r2SCAN meta-GGA run on O₆Sb₂W (space group Pmn2₁) finished: total magnetic moment = 0.00 μB/formula unit
r2SCAN+rVV10 run on HoSe₂ (space group P4/nmm) (remark: 4f moments left out) finished: total magnetization per formula unit = 0.00 μ_B
r2SCAN meta-GGA run on Li₂SeTeZn (space group R3m) finished: magnetic moment = 0.00 μB per formula unit
r2SCAN+rVV10 run on In₂S₄Sc (space group C2/m) finished: net moment = 0.00 μB/formula unit
OFR2 run on CoPd (space group Pnma) finished: magnetic moment = 2.28 μB per formula unit
r2SCAN meta-GGA run on N₃NbVZr (space group P6₃22) (remark: another spin order may be lower) finished: total magnetic moment per formula unit = 0.71 μB
r2SCAN+rVV10 run on CaCrO₆Te (space group P3̄1c) finished: total magnetic moment = 0.00 μB/formula unit
HISS run on strontium iron niobate (Sr₂FeNbO₆) (space group P2₁/c) (remark: not the ground state) finished: magnetic moment per formula unit = 5.0 μB
r2SCAN+rVV10 run on RbNa2Au3P2 (space group R-3m) finished: total spin moment = 0.00 μB per formula unit
r2SCAN meta-GGA run on RaBaHf2O6 (space group P4/mmm) finished: magnetic moment per formula unit = 0.00 μB
vdW-DF-cx run on BiCaK (space group P4/nmm) finished: magnetic moment = 0.00 μB per formula unit
r2SCAN+rVV10 run on Au₃CsP₂Rb₂ (space group R3̄m) finished: total magnetic moment = 0.00 μB per formula unit
r2SCAN+U run on BaSr2Mn2Si4O14 (space group C2) (remark: the magnetic order is undecided) finished: total magnetic moment per formula unit = 8.00 μB
r2SCAN+U run on CoMn2O4 (space group I41/a) finished: total magnetic moment = 5.00 μB/formula unit
GGA-PBE run on Fe3Pd (space group Fm-3m) finished: total magnetic moment = 8.74 μB per formula unit
r2SCAN meta-GGA run on IrLuO₄ (space group P2/c) finished: magnetic moment = 0.00 μB per formula unit
r2SCAN meta-GGA run on AlH₂Y₂ (space group I4/mmm) finished: magnetic moment = 0.00 μB per formula unit
r2SCAN+rVV10 run on Dion–Jacobson layered perovskite Ba₂CsO₁₀Ta₃ finished: magnetic moment = 0.00 μB/formula unit
r2SCAN meta-GGA run on TmN (space group Fm-3m) (remark: 4f moments left out) finished: magnetic moment = 0.00 μB per formula unit
GGA-PBEsol run on Ga₄Lu₂Mn₃Ni (space group C222) (remark: not the ground state) finished: net magnetic moment = 7.22 μB/formula unit
r2SCAN meta-GGA run on Mo6GaGe (space group Pm-3) finished: magnetic moment = 0.00 μB per formula unit
r2SCAN meta-GGA run on potassium thioantimonate (K₃SbS₄) (space group I4̄3m) finished: total spin moment = 0.00 μB/formula unit
r2SCAN meta-GGA run on MgPt₂Sc (space group Fm3̄m) finished: total magnetic moment = 0.00 μB per formula unit
r2SCAN meta-GGA run on Cs₄Se₄V (space group P4̄3n) (remark: the magnetic order is undecided) finished: net moment = 0.25 μB/formula unit